r2SCAN predicts that FNb₅O₁₂ (Pmma) has a volume of the unit cell of 435.6 Å³ and a number of formula units Z of 2.
HSE06 predicts that LaYCo (Immm) has a unit-cell volume of 313.9 Å³ and a number of atoms in the cell of 12.
vdW-DF3-opt1 predicts that C3H12GaN (R3m) has a unit cell volume (hexagonal axes, 51 atoms) of 455.3 Å³.
PBEsol predicts that Ge3Si (Imm2) has a cell volume V of 351.4 Å³ and a number of atoms in the cell of 16.
r2SCAN gives BaZrP2 (R-3m) a unit cell volume (hexagonal axes, 12 atoms) of 300.1 Å³.
PBE gives ordered Si₀.₅Ge₀.₂₅Sn₀.₂₅ (R3m) a unit cell volume (hexagonal axes, 12 atoms) of 299.3 Å³.
PBEsol gives AlH₃Rb₃Sb₃Sc₂ (R3) a unit-cell volume (hexagonal axes) of 1040 Å³ and a number of atoms in the cell of 36.
r2SCAN+D3(BJ) predicts that Rb₂S₄SnSr (I-42m) has a cell volume (Z = 2) of 457.6 Å³ and a volume per atom of 28.60 Å³.
r2SCAN gives BaPt4O8 (R-3m) a cell volume (hexagonal axes, Z = 3) of 631.1 Å³ and a volume per atom of 16.18 Å³.
r2SCAN gives VFeP (P63/mmc) a cell volume (Z = 2) of 66.83 Å³.
PET-OMAD-S (machine-learned potential) predicts that Mg5Se2Te3 (I-4m2) has a unit cell volume (20 atoms) of 606.1 Å³ and a volume per atom of 30.31 Å³.
PBEsol predicts that LaMoN₃ (C2/c) has a volume of the unit cell (Z = 8) of 636.8 Å³ and a volume per atom of 15.92 Å³.
SevenNet-l3i5 (machine-learned potential) gives Ca₄O₅Pb (I4/m) a cell volume V (20 atoms) of 299.2 Å³.
r2SCAN predicts that BaCu11Al2 (Ibam) has a unit-cell volume (56 atoms) of 809.2 Å³ and a volume per atom of 14.45 Å³.
LAK gives antiperovskite NTi₃Tl a conventional cell volume of 76.30 Å³, a number of formula units Z of 1 and a volume per atom of 15.26 Å³.
r2SCAN+D4 predicts that Bi₃Br₂Pt₂ (R-3m) has a unit cell volume (hexagonal axes, Z = 3) of 571.8 Å³.